Computed values

## tetragonal Ge<sub>3</sub>Rh<sub>4</sub>Y<sub>2</sub>Zn [#115]
r²SCAN results
volume-normalized absorption cross section of a small nanosphere in water (400–700 nm): 20 μm²/μm³
volume-normalized absorption cross section of a small nanosphere in water (700–1350 nm): 5.9 μm²/μm³

## tetragonal Pt<sub>2</sub>RuSc<sub>3</sub> [#123]
r²SCAN results
volume-normalized absorption cross section of a small nanosphere in water (400–700 nm): 21 μm²/μm³
volume-normalized absorption cross section of a small nanosphere in water (700–1350 nm): 4.9 μm²/μm³

## BaPt2Sn2 [C2/m]
r²SCAN results
volume-normalized absorption cross section of a small nanosphere in water (400–700 nm): 23 μm²/μm³
volume-normalized absorption cross section of a small nanosphere in water (700–1350 nm): 6.5 μm²/μm³

## tetragonal CuHf<sub>4</sub>P [#124]
r²SCAN results
volume-normalized absorption cross section of a small nanosphere in water (400–700 nm): 16 μm²/μm³
volume-normalized absorption cross section of a small nanosphere in water (700–1350 nm): 5.1 μm²/μm³

## monoclinic CLa<sub>6</sub>Te<sub>5</sub> [#12]
r²SCAN+rVV10 results
volume-normalized absorption cross section of a small nanosphere in water (400–700 nm): 8.7 μm²/μm³
volume-normalized absorption cross section of a small nanosphere in water (700–1350 nm): 17 μm²/μm³

## CaPdGa [P-62m]
r²SCAN results
volume-normalized absorption cross section of a small nanosphere in water (400–700 nm): 27 μm²/μm³
volume-normalized absorption cross section of a small nanosphere in water (700–1350 nm): 5.3 μm²/μm³

## orthorhombic P<sub>2</sub>Si<sub>2</sub>Ti<sub>5</sub> [#64]
r²SCAN results
volume-normalized absorption cross section of a small nanosphere in water (400–700 nm): 14 μm²/μm³
volume-normalized absorption cross section of a small nanosphere in water (700–1350 nm): 5.8 μm²/μm³

## orthorhombic Ni<sub>2</sub>Y<sub>3</sub> [#65]
r²SCAN results
volume-normalized absorption cross section of a small nanosphere in water (400–700 nm): 19 μm²/μm³
volume-normalized absorption cross section of a small nanosphere in water (700–1350 nm): 5.8 μm²/μm³

## orthorhombic BaCaPt<sub>10</sub> [#47]
r²SCAN results
volume-normalized absorption cross section of a small nanosphere in water (400–700 nm): 15 μm²/μm³
volume-normalized absorption cross section of a small nanosphere in water (700–1350 nm): 4.1 μm²/μm³

## CaLaZn3 [Cmcm]
r²SCAN results
volume-normalized absorption cross section of a small nanosphere in water (400–700 nm): 32 μm²/μm³
volume-normalized absorption cross section of a small nanosphere in water (700–1350 nm): 5.1 μm²/μm³

## Ba2PtZn3 [Fmmm]
r²SCAN results
volume-normalized absorption cross section of a small nanosphere in water (400–700 nm): 31 μm²/μm³
volume-normalized absorption cross section of a small nanosphere in water (700–1350 nm): 6.9 μm²/μm³

## rhombohedral Rh<sub>4</sub>Sc<sub>3</sub> [#148]
r²SCAN results
volume-normalized absorption cross section of a small nanosphere in water (400–700 nm): 16 μm²/μm³
volume-normalized absorption cross section of a small nanosphere in water (700–1350 nm): 4.4 μm²/μm³